Cr2Sr3O7 in I4/mmm, transition: Néel by HSE06 fit to orders, Monte Carlo -> Néel temperature from HSE06 energy mapping 93 K